Crystal; Space group; Method; Remark; Result
tetragonal TaNi₆Ge; P4/mmm; PET-OMat-S (machine-learned potential); -; "cell volume 94.97 Å³; number of atoms in the cell 8"
monoclinic La₁₂Co₅Ni; C2/m; r2SCAN+rVV10; -; cell volume (Z = 2) 1081 Å³
monoclinic Ba₂Al₃GaSe₈; Pm; PET-MAD-S 1.6 (machine-learned potential); -; "cell volume 409.3 Å³; number of atoms in the cell 14"
tetragonal Cs₂CdPdCl₆; I4/mmm; r2SCAN+rVV10; -; "cell volume (Z = 2) 561.6 Å³; volume per atom 28.08 Å³"
trigonal InAuCuSb; P3m1; PET-OMat-S (machine-learned potential); -; "cell volume 84.97 Å³; number of formula units Z 1; volume per atom 21.24 Å³"
monoclinic RbClF₂; C2/m; GGA-PBEsol; -; "cell volume 198.2 Å³; number of formula units Z 2"
monoclinic CdZn₂STe₂; Cm; LDA; -; "cell volume 311.6 Å³; number of atoms in the cell 12"
MgCdHg3O5; P1; LDA; -; "cell volume 153.2 Å³; number of formula units Z 1; volume per atom 15.32 Å³"
C32H28F6N8O4Zn; P-1; r2SCAN+rVV10; -; "cell volume 765.5 Å³; number of atoms in the cell 79; volume per atom 9.690 Å³"
Cd2SnO4; Pbam; HSE06+D3; -; "cell volume (Z = 2) 172.9 Å³; volume per atom 12.35 Å³"
monoclinic Cu₄ZnSn; C2/m; PET-MAD-S 1.6 (machine-learned potential); doubtful: it relaxed to a cell whose proportions differ from the given one's by over 8%; "cell volume 164.1 Å³; number of atoms in the cell 12"
beta-V2O5; P21/m; r2SCAN+rVV10; -; cell volume (Z = 2) 156.0 Å³
LiGaO2; P41212; GGA-PBE; -; "cell volume 185.7 Å³; number of formula units Z 4"
rhombohedral Al₄Te₃; R3̄m; PET-OMat-S (machine-learned potential); -; "cell volume (hexagonal axes) 520.7 Å³; number of atoms in the cell 21"
monoclinic InGa₃AsPSb₂; Cm; SevenNet-l3i5 (machine-learned potential); -; "cell volume 434.5 Å³; number of atoms in the cell 16; volume per atom 27.16 Å³"
tetragonal Cu₂ZnO₄; I4₁/a; PET-OMat-S (machine-learned potential); -; "cell volume 282.4 Å³; number of atoms in the cell 28"
hexagonal B₂NAs; P6̄m2; optB88-vdW; -; "cell volume (Z = 1) 54.43 Å³; volume per atom 13.61 Å³"
rhombohedral zirconium(IV) silicate (ZrSiO₄); R3̄m; LDA; -; "cell volume (hexagonal axes) 165.2 Å³; number of atoms in the cell 18"
TiAl2; Cmmm; HSE; -; cell volume (Z = 4) 188.2 Å³
orthorhombic Mo₂IrB₂; Pnnm; r²SCAN; -; cell volume (Z = 4) 223.8 Å³
rhombohedral LiSn₂As₂; R3̄m; r2SCAN+D3; -; cell volume (hexagonal axes, Z = 3) 345.8 Å³
orthorhombic NdSF; Cmme; GGA-PBEsol; -; cell volume (12 atoms) 206.0 Å³
orthorhombic InAl₄P₃As₂; Imm2; r²SCAN; -; cell volume (20 atoms) 447.4 Å³
monoclinic Y₄Te₂SeS₄; C2/m; r2SCAN+rVV10; -; "cell volume (22 atoms) 582.8 Å³; volume per atom 26.49 Å³"
rhombohedral Y₃Se₂; R3̄m; r²SCAN; -; "cell volume (hexagonal axes) 398.2 Å³; number of atoms in the cell 15"
bcc elemental iron; Im3̄m; GGA-PBE; -; "cell volume 22.91 Å³; number of atoms in the cell 2"
trigonal Sn₂ZnCdTe₄; P3m1; r2SCAN+rVV10; -; cell volume (8 atoms) 277.6 Å³
trigonal MgZn₂O₃; P3̄m1; SevenNet-0 (machine-learned potential); -; "cell volume 60.03 Å³; number of atoms in the cell 6; volume per atom 10.00 Å³"
trigonal LaAgCdP₂; P3m1; r²SCAN; -; "cell volume 112.7 Å³; number of formula units Z 1; volume per atom 22.53 Å³"
Cd4Zn3HgSe8; Cm; Stillinger-Weber (force field); -; "cell volume 825.0 Å³; number of formula units Z 2"
tetragonal KAlGe; P4/nmm; PET-OMat-S (machine-learned potential); -; cell volume (Z = 2) 157.4 Å³
SrRuOsO6; P312; GGA-PBEsol; doubtful; "cell volume (9 atoms) 122.7 Å³; volume per atom 13.63 Å³"